Calculated properties

Li2MgSbH [P4/mmm] by HSE06 hybrid DFT → calculated electronic band gap Eg with SOC included 0.00 eV
TiAg3 [P4/nmm] by r2SCAN meta-GGA → reflectance dip wavelength 740 nm, reflectance at the dip minimum 68 %
Ru4S3OCl4 [P3m1] by rVV10 → cell volume per atom 19 Å^3/atom
BI3 [P6_3/m], at 8 GPa by vdW-DF-C09 → lowest optical-branch frequency at the BZ center (negative for an imaginary mode) 57.94 cm^-1
Cd12Ge17B8O58 [P-4] by vdW-DF-cx → formation energy from the elements -1.8 eV per atom
CrMoSiO6 [P4_2nm], for T = 300 K by r2SCAN+U → κ_lat 31 W m-1 K-1, monoisotopic lattice thermal conductivity 32 W m-1 K-1, lattice thermal conductivity including grain-boundary scattering (100 nm grains) 14 W m-1 K-1, thermal diffusivity α (lattice only) 11 mm²/s, heat capacity at constant volume (Cv) 2.89 MJ/(m³ K), heat-capacity-weighted anharmonic phonon linewidth as a percentage of frequency 0.72
Ce2Ge3O9 [P-1] by r2SCAN+U → 45 component of the elastic stiffness tensor in Voigt notation 1.0 GPa, 46 component of the elastic stiffness tensor in Voigt notation 8.4 GPa, 56 component of the elastic stiffness tensor in Voigt notation 1.7 GPa
TlPu2I6 [P-31m] by r2SCAN+rVV10 shifted to the HSE06 gap → calculated absorption edge offset above Eg 0.00 eV, energy at which direct absorption first reaches 10 per micrometre 0.55 eV, α_dir(589 nm) 3.2 per μm
CrPt6Ga [P4/mmm] by r2SCAN meta-GGA → cell volume per atom 15 Å^3/atom
Ta2VO6 [P4_2/mnm], for T = 600 K by r2SCAN+U → 50% quantile of the κL-weighted phonon frequency distribution 82 cm^-1, 90% quantile of the κL-weighted phonon frequency distribution 284 cm^-1
La3Mn4CmO12 [Pm] by r2SCAN+U → absolute local spin moment on Mn including SOC 3.42 μ_B, magnitude of the Cm spin magnetic moment with spin-orbit coupling 6.23 μ_B, spin contribution to the total magnetic moment with SOC 9.16 μB per formula unit
AuBO3 [P2_1/c] by HSE06 hybrid DFT → calculated Eg^dir 2.87 eV, calculated electronic band gap Eg with SOC included 2.75 eV, calculated SOC-corrected minimum direct gap 2.82 eV
Hf2MoCo3 [P6_3/mmc] by r2SCAN + spin-orbit coupling → Mo orbital moment for magnetization along [120] -0.004 μ_B, Co orbital moment for magnetization along [120] 0.080 μ_B
ZrTi6Sb6 [P6/mmm] by r2SCAN meta-GGA → avg. Bader vol. (Zr) 17.0 Å3, avg. Bader vol. (Ti) 12.2 Å3, avg. Bader vol. (Sb) 28.3 Å3
HfMoSn4 [I4/mcm] by r2SCAN meta-GGA → imaginary dielectric function ε2 (interband only) at 0.5 eV 28, imaginary dielectric function ε2 (interband only) at 0.75 eV 24, imaginary dielectric function ε2 (interband only) at 1 eV 29, imaginary dielectric function ε2 (interband only) at 1.25 eV 45, imaginary dielectric function ε2 (interband only) at 1.5 eV 39, imaginary dielectric function ε2 (interband only) at 2 eV 25
amorphous Sr0.7Hf0.3O1.3 on InGaSb2 by dielectric-dependent PBE0 (remark: a learned potential made the glass; this method failed its lab check) → calculated Eg of the dielectric 5.323 eV